Q: What does Boltzmann equation in PET-MAD, on a structure that the potential relaxed and DFT didn't give for Ga1 N1 O2 Zn2 (No. 186) (temperature: 300)?
A: The coherence (tunnelling) conductivity normalised to total κ_L at 300 K (BTE, MLIP force constants) is 0.23 %, the four-phonon scattering rate normalized to the total rate for heat-carrying phonons at 300 K (BTE with MLP force constants) is 9.7 %, the phonon mean free path at 50% cumulative lattice thermal conductivity at 300 K (BTE, machine-learning potential) is 235.0 nm, the MLIP lattice thermal conductivity in the a direction at 300 K from the phonon BTE is 54.33 W/m·K, the κ_ph,b (300 K, MLIP + BTE) is 54.33 W/m·K and the phonon thermal conductivity along the c axis at 300 K from the BTE with an ML potential is 43.75 W/m·K.

Q: What does Boltzmann equation in PET-MAD, on a structure that the potential relaxed and DFT didn't give for Ga3 N5 Zn1 Zr1 (No. 160) (temperature: 300)?
A: The coherence (tunnelling) conductivity normalised to total κ_L at 300 K (BTE, MLIP force constants) is 0.79 %, the four-phonon scattering rate normalized to the total rate for heat-carrying phonons at 300 K (BTE with MLP force constants) is 10.5 %, the phonon mean free path at 50% cumulative lattice thermal conductivity at 300 K (BTE, machine-learning potential) is 47.5 nm, the MLIP lattice thermal conductivity in the a direction at 300 K from the phonon BTE is 27.62 W/m·K, the κ_ph,b (300 K, MLIP + BTE) is 27.62 W/m·K and the phonon thermal conductivity along the c axis at 300 K from the BTE with an ML potential is 16.31 W/m·K.

Q: What does Boltzmann equation in PET-MAD, on a structure that the potential relaxed and DFT didn't give for Mg1 N2 Si1 (No. 33) (temperature: 300)?
A: The coherence (tunnelling) conductivity normalised to total κ_L at 300 K (BTE, MLIP force constants) is 1.00 %, the four-phonon scattering rate normalized to the total rate for heat-carrying phonons at 300 K (BTE with MLP force constants) is 2.0 %, the phonon mean free path at 50% cumulative lattice thermal conductivity at 300 K (BTE, machine-learning potential) is 179.7 nm, the MLIP lattice thermal conductivity in the a direction at 300 K from the phonon BTE is 46.27 W/m·K, the κ_ph,b (300 K, MLIP + BTE) is 49.75 W/m·K and the phonon thermal conductivity along the c axis at 300 K from the BTE with an ML potential is 49.44 W/m·K.